Tl2VF6 in Fm-3m by PBEsol -> cell volume 606.1 Å³, number of atoms in the cell 36
ScRu3Ge in P21/m by r2SCAN -> cell volume (Z = 2) 150.9 Å³
Ba2ZnMoO6 in Fm-3m by r2SCAN -> cell volume 533.6 Å³, number of atoms in the cell 40, volume per atom 13.34 Å³
ScRhGeAl4 in P4/mmm by LDA -> cell volume (7 atoms) 113.7 Å³
Ta8In in I4/mmm by HSE06 -> cell volume (18 atoms) 332.7 Å³
RbCoO2 in I-42d by r2SCAN+U -> cell volume 257.0 Å³, number of formula units Z 4
Ba2AgAu4Sb3 in P-4m2 by r2SCAN -> cell volume (10 atoms) 259.8 Å³
AgTaS3 in R3c by PBEsol -> cell volume (hexagonal axes, 30 atoms) 587.4 Å³